Computed values

- KNbO3(100) with a LaMg3(100) overlayer: r2SCAN+rVV10 (remark: this method failed a lab check: work of separation) W_sep 0.966 J m-2
- Re(0001) on Ta2C(0001) (anti-CdI2 structure): r2SCAN+rVV10 W_sep 5.76 J m-2, adhesion energy Wad (capped at twice the metal's surface energy) 5.76 J m-2, contact angle (CA) 37.3 degrees, interfacial distance 2.37 Å
- P63/mmc C(0001) on Ibam Ba2ZnBi2(110): r2SCAN+rVV10 (remark: this method failed a lab check: work of separation) W_sep 0.37 J m-2
- Mg(0001) bonded to Al-ended 211 MAX-type Ti2AlC(0001): r2SCAN+rVV10 W_sep 1.59 J m-2, adhesion energy Wad (capped at twice the metal's surface energy) 1.33 J m-2, contact angle (CA) 0 degrees, interfacial distance 2.48 Å
- InP(111)B with a WS2(0001) overlayer: r2SCAN+rVV10 W_sep 0.334 J m-2, shortest distance across the interface 3.02 Å, interface dipole potential step ΔV -0.329 eV
- ZnSiN2(010) with a SrSi6N8(010) overlayer: r2SCAN+rVV10 W_sep 2.56 J m-2, shortest distance across the interface 1.69 Å, interface dipole potential step ΔV 0.0227 eV
- Ag2GeO3(011) with a MoP(10-11) overlayer: r2SCAN+rVV10 (remark: this method failed a lab check: work of separation) W_sep 2.25 J m-2
- CeO2(111) with an InSe(0001) (P6_3/mmc) overlayer: r2SCAN+rVV10 W_sep 0.43 J m-2, shortest distance across the interface 3.40 Å, interface dipole potential step ΔV -0.38 eV
- P6/mmm CoSn(0001) on P63/mmc WSe2(0001): r2SCAN+rVV10 (remark: this method failed a lab check: work of separation) W_sep 0.506 J m-2
- Fd-3m SrPd2(110) on P42/mnm RuO2(100): r2SCAN+rVV10 W_sep 2.54 J m-2, shortest distance across the interface 2.08 Å, work function difference (SrPd2 minus RuO2) -2.95 eV
- PtSi(011) with a Pd(100) overlayer: r2SCAN+rVV10 W_sep 3.85 J m-2, shortest distance across the interface 2.23 Å, work function difference (Pd minus PtSi) 0.132 eV
- Fm-3m Au(111) on C2/m NbSb2(001): r2SCAN+rVV10 W_sep 2.41 J m-2, shortest distance across the interface 2.70 Å, work function difference (Au minus NbSb2) 1.55 eV
- NaTmS2(10-14) with a SrTiO3(100) overlayer: r2SCAN+rVV10 W_sep 1.71 J m-2, shortest distance across the interface 2.39 Å, interface dipole potential step ΔV -0.560 eV
- Be(0001) bonded to FeSi-type CoSi(110): r2SCAN+rVV10 W_sep 2.51 J m-2, adhesion energy Wad (capped at twice the metal's surface energy) 2.51 J m-2, contact angle (CA) 75 degrees, interfacial distance 1.41 Å
- Fm-3m Ir2P(100) on P-6m2 MoP(0001): r2SCAN+rVV10 W_sep 6.21 J m-2, shortest distance across the interface 2.54 Å, work function difference (Ir2P minus MoP) 1.11 eV
- Pmc21 InGaN2(100) [wurtzite (11-20)] on Imma MgB7(001): r2SCAN+rVV10 W_sep 3.69 J m-2, shortest distance across the interface 1.47 Å, interface dipole potential step ΔV 0.23 eV